First-principles data

The (310) surface of Fe8Si [I4/mmm] was studied in DFT (r2SCAN), where its specific surface energy equals 2.35 J/m².

Within SevenNet-0 (machine-learned potential), rhombohedral BaCaPBr [#166] is found to have a mean atomic volume of 34.3 Å^3/atom.

Within DFT (r2SCAN), monoclinic Pb₅SnSe₆ [#12] is found to have a ΔH_f of -0.63 eV/atom.

Within DFT (r2SCAN), monoclinic Zr₃Ni₄As₄ [#6] is found to have a g(E_F) of 0.20 per eV per atom.

Within DFT (r2SCAN), orthorhombic Ca₃Rh₂Zn₃ [#63] is found to have an ω_p of 3.27 eV, a Fermi-surface rms average of v_F of 4.39 ×10⁵ m/s, a figure of merit ρ_0λ of 22.7 ×10⁻¹⁶ Ω m², a plasma frequency along the direction where it is lowest of 2.49 eV, a maximum Drude plasma frequency of 4.03 eV and a product of resistivity and electron mean free path along the most favourable axis of 17.3 ×10⁻¹⁶ Ω m².

Within DFT (r2SCAN), the neutral zinc vacancy (V_{Zn}) (site 1 of 2) in tetragonal ZrPt₅Zn₄ [#123] (40-atom cell) is found to have an average outward movement of the atoms coordinating the defect site of -0.042 Å and a largest displacement magnitude among host-lattice atoms of 0.152 Å.

orthorhombic BaAuScSe₃ [#63] was studied in r²SCAN + SOC, where its electronic band gap at the r2SCAN+SOC level equals 1.06 eV.

Within DFT (r2SCAN), MnGe [P63/mmc] is found to have a Mn 3d PDOS at E_F (states/eV/Mn atom) of 0.23, a Ge 4s PDOS at E_F (states/eV/Ge atom) of 0.037 and a Ge 4p PDOS at E_F (states/eV/Ge atom) of 0.23.